Simulation summary

- (NS2)8(AsF6)7(PF6) (C2/m): rev-vdW-DF2 density 2.74 g/cm³, energy above competing phases 63 meV/atom
- Y3Ge (P2_1/m, monoclinic): r2SCAN density 5.11 g/cm³, cohesive energy 4.52 eV/atom, states at Fermi level 0.43 per eV per atom